We ran r2SCAN meta-GGA on monoclinic Zr2FeP2 [C2/m] and found that its largest spin moment within a sphere is 1.44 μB. We ran DFT (PBEsol) on hexagonal Cs4RbKBi2 [P-62m] and found that its energy of formation is -0.4 eV per atom. When hexagonal Li3N [P6/mmm] is calculated with DFT (PBEsol) (remark: without LO-TO splitting), the top optical phonon is 687 cm⁻¹. When rhombohedral SrLaPSe [R3m] is calculated with r2SCAN meta-GGA, the lowest optical phonon at the zone centre (negative if imaginary) is 93.91 cm⁻¹, the mean electronic relative permittivity is 7.285 and the long-wavelength refractive index (mean over directions) is 2.699.